Task: estimate the r2SCAN+rVV10 result for CdRu15C64O64 (C2/m, no. 12).
Answer: total magnetic moment per formula unit 0.00 μB

Q: What does r²SCAN give for Sr4Ti5Si4O22 (C2/m)?
A: The total magnetic moment per formula unit is 0.00 μB.

Task: estimate the r2SCAN+rVV10 result for Li7MgCu4Ge4 (P-43m, no. 215).
Answer: total magnetic moment per formula unit 0.00 μB

Task: estimate the PBE result for BaMn2As2 (I4/mmm) (remark: not the ground state).
Answer: total magnetic moment per formula unit 3.92 μB

Q: What does r²SCAN give for VPt3Zn2 (P4/mmm, no. 123)?
A: The total magnetic moment per formula unit is 0.00 μB.

Q: What does PBE give for CuAuF5 (C2/c)?
A: The total magnetic moment per formula unit is 0.00 μB.

Task: estimate the r²SCAN result for Zr3Mo2Si3 (P63/mcm, no. 193).
Answer: total magnetic moment per formula unit 0.00 μB

Q: What does r²SCAN give for Y2Ti5AlSi2 (I4/mmm)?
A: The total magnetic moment per formula unit is 0.77 μB.

Task: estimate the r2SCAN+rVV10 result for GaAlSe3 (R3m, no. 160).
Answer: total magnetic moment per formula unit 0.00 μB

Q: What does r²SCAN give for TaFeGe (P63mc) (remark: another spin order may be lower)?
A: The total magnetic moment per formula unit is 1.56 μB.

Q: What does HSE06 give for LiBi4Cu3W8O32 (P-1)?
A: The total magnetic moment per formula unit is 0.00 μB.

Task: estimate the r2SCAN+rVV10 result for C3Sb4 (P321, no. 150).
Answer: total magnetic moment per formula unit 0.00 μB